First-principles data

tetragonal LiAlBr4 (P-4m2) | r2SCAN+rVV10 | volume of the unit cell 148.3 Å³ | number of formula units Z 1
La3Au2Zn4 (C2/m) | r²SCAN | cell volume (18 atoms) 415.4 Å³
hexagonal CoNbS4 (P-6m2) | PBE+D3(BJ) | unit-cell volume (Z = 1) 102.6 Å³
L12 Pt3Ag (Pm-3m) | GGA-PBEsol | unit cell volume 61.14 Å³ | number of formula units Z 1 | volume per atom 15.29 Å³